r2SCAN meta-GGA predicts that NaAlO2 (Pna21) (at 300 K) has an ω at 50% κ_ph accumulation of 72 1/cm and an ω at 90% κ_ph accumulation of 204 1/cm. r2SCAN meta-GGA predicts that AlInZn₃O₆ (No. 160) (at T = 600 K) has an ω at 50% κ_ph accumulation of 72 1/cm and an ω at 90% κ_ph accumulation of 190 1/cm. r2SCAN+rVV10 predicts that In4As3P (Pmm2) (at 300 K) has an ω at 50% κ_ph accumulation of 34 1/cm and an ω at 90% κ_ph accumulation of 64 1/cm. r2SCAN meta-GGA gives CaSr₄F₁₀ (No. 87) (at T = 600 K) an ω at 50% κ_ph accumulation of 62 1/cm and an ω at 90% κ_ph accumulation of 203 1/cm. r2SCAN meta-GGA predicts that CaB5O7F3 (Cmc21) (at 300 K) has an ω at 90% κ_ph accumulation of 564 1/cm. r2SCAN meta-GGA predicts that TaLiTeO₆ (No. 146) (at T = 600 K) has an ω at 50% κ_ph accumulation of 87 1/cm and an ω at 90% κ_ph accumulation of 148 1/cm. r2SCAN meta-GGA predicts that Nb₂Ba₂O₇ (No. 36) (at T = 600 K) has an ω at 50% κ_ph accumulation of 89 1/cm and an ω at 90% κ_ph accumulation of 365 1/cm. r2SCAN+U predicts that Fe3BO6 (Pnma) (at 300 K) has an ω at 50% κ_ph accumulation of 87 1/cm and an ω at 90% κ_ph accumulation of 190 1/cm.